Calculated properties

Zr3MoC4 (No. 139) by DFT-HSE06 -> volume of the conventional unit cell (16 atoms) 192.7 Å³
C34H54Se2 (No. 2) by rVV10 -> volume of the conventional unit cell (Z = 1) 734.9 Å³
CuLuTe2 (No. 166) by PET-OMAD-S+D3(BJ) (machine-learned potential) (remark: doubtful: it relaxed to a cell whose proportions differ from the given one's by over 8%) -> volume of the conventional unit cell (hexagonal axes) 278.5 Å³, number of atoms in the cell 12
RbMoO3Cl (Cm) by DFT-r2SCAN -> volume of the conventional unit cell 225.2 Å³, number of formula units Z 2
B20 nickel monosilicide (No. 198) by HSE12s -> volume of the conventional unit cell 88.04 Å³, number of formula units Z 4
Nb2Ni2Pt (No. 127) by DFT-r2SCAN -> volume of the conventional unit cell 143.6 Å³, number of formula units Z 2
CdHg2STe2 (Imm2) by DFT-PBEsol -> volume of the conventional unit cell 372.7 Å³, number of formula units Z 2
rock-salt BaTe (Fm-3m) by DFT-r2SCAN -> volume of the conventional unit cell (8 atoms) 352.8 Å³